r2SCAN run on NbNi9Si2 (P4/mmm) finished: compression modulus = 235 GPa
r2SCAN run on NdP (Fm-3m) finished: compression modulus = 82 GPa
r2SCAN run on Mg2Ga5Al2 (P-1) finished: compression modulus = 56 GPa
r²SCAN+U run on spherocobaltite (CoCO3) finished: compression modulus = 134 GPa; vs measured: bulk modulus 125 GPa
PET-MAD-S 1.6+D3(BJ) (machine-learned potential) run on BeZnSnSiAs4 (I-4) finished: compression modulus = 69 GPa
r2SCAN run on NiPt3Al2 (Cmmm) finished: compression modulus = 223 GPa
r2SCAN run on FeRh5 (Cmmm) finished: compression modulus = 255 GPa
r2SCAN run on Lu2Ni3B6 (Cmmm) finished: compression modulus = 205 GPa
r²SCAN+U run on Ba2VO4 (P21/c) finished: compression modulus = 69 GPa
r2SCAN run on Ba3CoON2 (P4/mmm) finished: compression modulus = 66 GPa
r²SCAN+rVV10 run on chalcopyrite AgInSe2 (I-42d) finished: compression modulus = 54 GPa; vs measured: bulk modulus 42 GPa (chalcopyrite)
rigid-ion Morse (force field) run on SrCaO2 (I4_1/amd) finished: compression modulus = 93 GPa
r2SCAN run on LaMoAsO (P4/nmm) finished: compression modulus = 108 GPa
r2SCAN run on TaNi4P2 (P42/mnm) finished: compression modulus = 236 GPa
r²SCAN+rVV10 run on IrVSe4 (Cm) finished: compression modulus = 45 GPa
r2SCAN run on Ni6GeSi (P4/mmm) finished: compression modulus = 227 GPa
r2SCAN run on Ca3Ni2Sn3 (Cmcm) finished: compression modulus = 60 GPa
SevenNet-l3i5 (machine-learned potential) run on Ni2AgSn6 (C2/m) finished: compression modulus = 53 GPa
r2SCAN run on LaZn2Ga4 (Cmmm) finished: compression modulus = 73 GPa
MACE-MPA-0 (machine-learned potential) run on Sc6N (P-31m) finished: compression modulus = 59 GPa
r2SCAN run on MoRh2Pt4 (C2/m) finished: compression modulus = 280 GPa
r2SCAN run on Hf3Ge2P (Immm) finished: compression modulus = 132 GPa
r2SCAN run on LaNiAg (Cmcm) finished: compression modulus = 68 GPa
PET-OMAD-S (machine-learned potential) run on Hf3Zr3PdSb2 (P-62m) finished: compression modulus = 115 GPa
r2SCAN run on BaYPd2 (P4/mmm) finished: compression modulus = 57 GPa
r2SCAN run on Hf3TaC4 (Pm-3m) finished: compression modulus = 270 GPa
r2SCAN run on Tl2Ru2O7 (Fd-3m) finished: compression modulus = 174 GPa
r2SCAN run on Y2Ru2In (Immm) finished: compression modulus = 107 GPa
r2SCAN run on YZn5 (P6/mmm) finished: compression modulus = 92 GPa
r2SCAN run on PrC6N9 (Cmcm) finished: compression modulus = 32 GPa
r2SCAN run on BaNi2Al (Pmmn) finished: compression modulus = 56 GPa
GFN1-xTB (tight binding) run on Sn2Si3Ge3 (Cm) finished: compression modulus = 75 GPa